DFT results

- Li4Ca3P4 (Immm): AMSET without the carriers' screening of phonons (r2SCAN's bands fitted to HSE06's, with spin-orbit coupling) electron mobility at 600 K (AMSET) 13 cm2/V·s, maximum n-type power factor at 600 K (AMSET) 8.5 μW/(cm K²), n-type Seebeck coefficient S (10¹⁹ cm⁻³, 600 K, AMSET) -388 μV K⁻¹, maximum n-type thermoelectric figure of merit at 600 K for an assumed κL 0.38, electron drift mobility along the second-best axis at T = 600 K from AMSET 8 cm2/V·s, polar optical phonon scattering rate of electrons in the pure crystal at 600 K 229.2 per ps
- PbSnS2 (P2_1/m), temperature: 600, bands: hse06, carriers: electrons, doping: 19: AMSET without the carriers' screening of phonons (r2SCAN's bands fitted to HSE06's, with spin-orbit coupling) electron mobility at 600 K (AMSET) 58 cm2/V·s, electron drift mobility along the second-best axis at T = 600 K from AMSET 61 cm2/V·s, relative contribution of polar optical phonons to electron scattering in the pure crystal at 600 K 97 %, polar optical phonon scattering rate of electrons in the pure crystal at 600 K 107.2 per ps, AMSET-calculated mobility at 600 K for an electron concentration of 10¹⁹ cm⁻³ 52 cm2/V·s, electrical conductivity at an electron concentration of 10¹⁹ cm⁻³ and 600 K (AMSET) 84 S/cm